DFT results

LaScSi3(101) surface [Cmcm] by r²SCAN+rVV10 -> workfunction 3.75 eV
Fe6Ga2Al(100) surface [C2/m], 7.9 Å film by PBEsol (remark: doubtful: the cells may differ in a second way, such as a distortion that only some of them made, so their differences needn't come from the stated change) -> workfunction 3.99 eV
tungsten aluminum boride(010) surface [Cmcm] by r2SCAN -> workfunction 3.36 eV
Pd5Si(011) surface [C2/m] by r2SCAN -> workfunction 4.78 eV
TiCoSi4 [R-3m], (11-20) surface, 3.6 Å film by HSE06 -> workfunction 4.63 eV
NbFe2(211) surface [Fd-3m] by r²SCAN+rVV10 -> workfunction 4.21 eV
NbVCr(011) surface [Imma], Nb termination above V by r2SCAN -> workfunction 4.06 eV
W6Fe7 [R-3m], (10-11) surface, ending in half a plane of W over 2 Fe by r2SCAN -> workfunction 4.35 eV
CoAl3(0001) surface [P63/mmc], 15.0 Å film by BEEF-vdW -> workfunction 4.00 eV
SrPdAl3, (100) slab, about 13 Å thick, with Sn for the outermost Al by PBEsol -> workfunction 3.91 eV
Ba3Al2Ge2(013) surface [Immm], Ba termination above Al by r2SCAN -> workfunction 1.88 eV
Mn2NiAl3 [P4/mmm], (101) surface, 8.0 Å film by PBEsol -> workfunction 4.05 eV
ZrCuGa(100) surface [Pnma], 9.7 Å film by HISS -> workfunction 4.71 eV
molybdenum dinitride(11-20) surface [P-6m2], 8.7 Å film by PBEsol -> workfunction 3.41 eV
L21 Co2FeAl(111) surface, Al termination above Co by r2SCAN -> workfunction 4.41 eV
L11 PtCu [R-3m], (01-15) surface by r2SCAN -> workfunction 5.00 eV
Pt2NiGe(111) surface [Fmmm], Ni termination above PtGe by r2SCAN -> workfunction 5.08 eV
Pd5GeSb(101) surface [P4/mmm] by r2SCAN -> workfunction 4.51 eV
PdNb2S2Se4 [C2/m], sheet, 1 layer by r²SCAN-L -> workfunction 5.33 eV
BaRhPtIn2 [P4/nmm], (100) surface, 4.6 Å film by r2SCAN -> workfunction 3.28 eV
hafnium digermanide(111) surface [Fddd] by r2SCAN -> workfunction 4.35 eV
ZrPtZn5 [P4/mmm], (100) surface, ending in half a plane of Zn over ZrPtZn2 by r2SCAN -> workfunction 4.08 eV
HfTi2VSe8, Cl substituting for Se (next to 1 Hf and 2 Ti) in a sheet, 1 in 16 by r2SCAN (remark: doubtful: the k-mesh, or the interpolation on it, may be too coarse) -> workfunction 5.77 eV
SrLaI4(110) surface [C2/c], SrI termination above I by r²SCAN+rVV10 -> workfunction 2.31 eV